Calculations on Ti2Nb2Rh [#139] with r2SCAN meta-GGA yield an E_f of -0.36 eV atom⁻¹.
Calculations on SrIn2 [#191] with DFT-LDA yield an E_f of -0.50 eV atom⁻¹.
With r2SCAN meta-GGA, we obtain for TbGa3 [#194] an E_f of -0.60 eV atom⁻¹.
With SevenNet-0 (machine-learned potential), we obtain for Pd6CoAl2 [Fmmm] (remark: doubtful: it relaxed to a cell whose proportions differ from the given one's by over 8%) an E_f of -0.54 eV atom⁻¹.
With r2SCAN meta-GGA, we obtain for ordered Cs0.25K0.75HS [#160] an E_f of -0.90 eV atom⁻¹.
With DFT-LDA, we obtain for UB4 (uranium tetraboride) [#127] an E_f of -0.47 eV atom⁻¹. As measured, UB4 (P4/mbm) has a formation enthalpy of -245.6 kJ/mol (298 K).
Calculations on Al8SiO14 [#26] with r²SCAN+rVV10 yield an E_f of -3.21 eV atom⁻¹.
Calculations on Ba2SrCaAu [#123] with PET-OMat-S (machine-learned potential) yield an E_f of -0.32 eV atom⁻¹.